Simulation summary

CuCo2(PO4)2 (P-1) / r2SCAN+U / second-order elastic constant C24: 8.0 GPa / second-order elastic constant C25: 12.2 GPa / second-order elastic constant C26: -9.5 GPa / second-order elastic constant C34: 19.9 GPa / second-order elastic constant C35: 20.2 GPa / second-order elastic constant C36: -8.6 GPa
amorphous S71Si29 / r2SCAN+rVV10 (remark: a learned potential made the glass) / average Born effective charge of S: -0.95 e / average Born effective charge of Si: 2.33 e
La10Ge3Te3 (P-62m) / r²SCAN / mean atoms-in-molecules (AIM) charge on La: 1.06 e / mean atoms-in-molecules (AIM) charge on Ge: -1.89 e / mean atoms-in-molecules (AIM) charge on Te: -1.51 e
InTe(1 0 1) surface (I4/mcm), 8.1 Å film / MS2 (remark: doubtful: it includes the strain energy of another functional's geometry) / γ_surf: 0.4 J/m2